First-principles data

Crystal; Space group; Method; Magnetization M [μB/atom]
Sc9In2Ga; P4/mmm; r²SCAN; 0.47
hexagonal indium aluminum tin oxide (InAlSnO5); No. 186; r²SCAN+rVV10; 0.00
hexagonal intermetallic RhCo3; No. 187; r²SCAN; 1.52
ScGa2MoO6; C2/c; r²SCAN+U; 0.00
tetragonal intermetallic Ti3Fe2Co; No. 123; r²SCAN; 0.18
cubic intermetallic TiCo2In; No. 225; PBEsol+SOC; 0.26
Rb3CoCl5; I4/mcm; r²SCAN+U+rVV10; 0.00
monoclinic nickel fluoride (Ni2F5); No. 12; r²SCAN+U; 0.43